First-principles data

We ran r²SCAN+rVV10 shifted to the HSE06 gap on Sr2VS4 (Pnn2) and found that its n_a(589 nm) is 1.56, its n_b(589 nm) is 1.44 and its refractive index for 589 nm light polarised parallel to the c-axis is 1.72. When CrO6PuTl (P-31c) is calculated with r²SCAN shifted to the HSE06 gap, the ordinary index n_o at 589 nm (E ⊥ c) is 3.31 and the refractive index for 589 nm light polarised parallel to the c-axis is 2.79. When Br2Cs5P2 (Cmce) is calculated with r²SCAN+rVV10 shifted to the HSE06 gap, the n_a(589 nm) is 2.02, the n_b(589 nm) is 2.32 and the refractive index for 589 nm light polarised parallel to the c-axis is 2.34. We ran r²SCAN shifted to the HSE06 gap on CoHf2N4Sr (Cmcm) and found that its n_a(589 nm) is 3.30, its n_b(589 nm) is 3.00 and its refractive index for 589 nm light polarised parallel to the c-axis is 3.19. We ran r²SCAN+U+rVV10 shifted to the HSE06 gap on Cs3TiCl6 (C2/c) and found that its refractive index (589 nm, 27° from c) is 1.73, its n_b(589 nm) is 1.73 and its refractive index at 589 nm in a direction 37° from the a axis is 1.75. We ran r²SCAN shifted to the HSE06 gap on CuF9Pd2Rb3 (C2/m) and found that its refractive index at 589 nm in a direction 32° from the a axis is 1.89, its n_b(589 nm) is 1.96 and its refractive index (589 nm, 35° from c) is 1.97. We ran r²SCAN+U shifted to the HSE06 gap on AuU(PO4)2 (C2/m) and found that its refractive index (589 nm, 36° from c) is 1.80, its n_b(589 nm) is 1.85 and its refractive index at 589 nm in a direction 51° from the a axis is 1.96. When As4Ba3Sn (Pnma) is calculated with r²SCAN+rVV10 shifted to the HSE06 gap, the n_a(589 nm) is 4.10, the n_b(589 nm) is 2.73 and the refractive index for 589 nm light polarised parallel to the c-axis is 3.49. When Br7Cs3Sr2 (I4/mmm) is calculated with r²SCAN+rVV10 shifted to the HSE06 gap, the ordinary index n_o at 589 nm (E ⊥ c) is 1.68 and the refractive index for 589 nm light polarised parallel to the c-axis is 1.69. When AlF8NaPb2 (P-1) is calculated with r²SCAN shifted to the HSE06 gap + spin-orbit coupling, the refractive index at 589 nm in a direction 23° from the a axis is 1.61, the principal refractive index at 589 nm (28° from b) is 1.63 and the refractive index (589 nm, nearly ⊥ ab plane) is 1.67. When BeHgS2 (Pmn2_1) is calculated with r²SCAN shifted to the HSE06 gap, the n_a(589 nm) is 2.70, the n_b(589 nm) is 2.89 and the refractive index for 589 nm light polarised parallel to the c-axis is 2.71. When InNpO8Y2 (Cmmm) is calculated with r²SCAN shifted to the HSE06 gap + spin-orbit coupling, the n_a(589 nm) is 2.19, the n_b(589 nm) is 2.09 and the refractive index for 589 nm light polarised parallel to the c-axis is 2.26.